| Compound | Symmetry | Method | Remark | Magnitude of the spin polarisation of the Fermi-level density of states [%] |
|---|---|---|---|---|
| scandium titanium carbide Sc₄Ti₉C₁₁ | C2/m, no. 12 | DFT (r2SCAN) | the magnetic order is undecided | 31 |